First-principles data

1. Sr2Mg2As3 (strontium magnesium arsenide) (C2/m): r2SCAN+SOC (remark: The undoped crystal's own electrons and holes change the coefficient by 10 μV/K or more up to 10¹⁸ per cm³ at 600 K and up to 10¹⁹ at 900 K, and the second set's often at heavier doping and lower temperature too. Those values hang on the gap, and on giving electrons and holes the same relaxation time. r2SCAN usually makes a gap too narrow. HSE06 gives these bands a gap of 1.00 eV) σ/τ (undoped, 600 K) 0.0083 ×10¹⁸ per Ω m s, σ/τ (undoped, 900 K) 0.12 ×10¹⁸ per Ω m s
2. InAlAs2 (R3m): r2SCAN+SOC intrinsic σ/τ along the a axis at 600 K 0.00014 ×10¹⁸ per Ω m s, intrinsic σ/τ along the a axis at 900 K 0.0076 ×10¹⁸ per Ω m s, intrinsic c-axis conductivity per unit relaxation time (σc/τ) at T = 600 K 0.00010 ×10¹⁸ per Ω m s, intrinsic c-axis conductivity per unit relaxation time (σc/τ) at T = 900 K 0.0055 ×10¹⁸ per Ω m s
3. MgHfNi2Bi2 intermetallic (I-42d): r2SCAN+SOC (remark: The undoped crystal's own electrons and holes change the coefficient by 10 μV/K or more up to 10¹⁸ per cm³ at 300 K, up to 10¹⁹ at 600 K and up to 10²⁰ at 900 K, and the second set's often at heavier doping and lower temperature too. Those values hang on the gap, and on giving electrons and holes the same relaxation time. HSE06 gives these bands a gap of 0.26 eV) intrinsic σ/τ along the a axis at room temperature 0.041 ×10¹⁸ per Ω m s, intrinsic σ/τ along the a axis at 600 K 0.90 ×10¹⁸ per Ω m s, intrinsic σ/τ along the a axis at 900 K 3.3 ×10¹⁸ per Ω m s, intrinsic c-axis conductivity per unit relaxation time (σc/τ) at room temperature 0.062 ×10¹⁸ per Ω m s, intrinsic c-axis conductivity per unit relaxation time (σc/τ) at T = 600 K 1.0 ×10¹⁸ per Ω m s, intrinsic c-axis conductivity per unit relaxation time (σc/τ) at T = 900 K 3.3 ×10¹⁸ per Ω m s
4. Ta2Rh2InSb (tantalum rhodium indium antimonide) (I-42d): r2SCAN+SOC (remark: The undoped crystal's own electrons and holes change the coefficient by 10 μV/K or more up to 10¹⁹ per cm³ at 900 K, and the second set's often at heavier doping and lower temperature too. Those values hang on the gap, and on giving electrons and holes the same relaxation time. HSE06 gives these bands a gap of 1.21 eV) σ/τ (undoped, 600 K) 0.0014 ×10¹⁸ per Ω m s, σ/τ (undoped, 900 K) 0.043 ×10¹⁸ per Ω m s